Calculated properties

formula  space group  theory  remark  result
Ti2Ta2Co3RuAl8  Fmm2  PET-OMat-S (machine-learned potential)  -  unit cell volume (Z = 4) 958.5 Å³; volume per atom 14.98 Å³
2H-MoTe2  -  rVV10  -  volume of the conventional unit cell (Z = 2) 159.6 Å³
Cu4PbSiS4Se2  Cm  DFT-r2SCAN  -  cell volume 487.7 Å³; number of atoms in the cell 24
Ba2Ti3MnAs4O2  Fmmm  DFT-r2SCAN  doubtful  cell volume (48 atoms) 958.0 Å³
Mg2SnSiO6  R3  MACE-MPA-0+D3(BJ) (machine-learned potential)  -  volume of the conventional unit cell (hexagonal axes) 303.2 Å³; number of formula units Z 3; volume per atom 10.11 Å³
La3C  R-3m  DFT-r2SCAN  -  cell volume V (hexagonal axes, 12 atoms) 368.3 Å³
Sn5Se7  C2/m  PET-OMat-S (machine-learned potential)  -  cell volume V 676.7 Å³; number of atoms in the cell 24; volume per atom 28.20 Å³
MgAl  R-3m  DFT-PBEsol  -  volume of the unit cell (hexagonal axes, 6 atoms) 114.9 Å³